DFT results

Within HSE06, CoIrSb6 (C2/m) (temperature: 300, grain: 50) is found to have a share of the heat-carrying phonons' scattering that is by four-phonon collisions at 300 K by the Boltzmann equation in HSE06 of 2.7 %, a free path beyond which half of the heat is carried at 300 K by the Boltzmann equation in HSE06 of 271.3 nm and a share of the lattice thermal conductivity in HSE06 at 300 K that is left in grains of 50 nm of 25 %.